Computed values

| compound | space group | theory | result |
|---|---|---|---|
| In4GaP5 | Cm, #8 | LDA | unit cell volume 473.9 Å³; number of atoms in the cell 20 |
| Hg2SeTe | P3m1, #156 | PBE | unit cell volume 135.5 Å³; number of formula units Z 1 |
| Pb3SnSe3Te | Amm2 | SCAN | unit cell volume (Z = 2) 477.0 Å³; volume per atom 29.81 Å³ |
| MoRh2Zn | P4/mmm, #123 | optB86b-vdW | unit cell volume (4 atoms) 56.10 Å³ |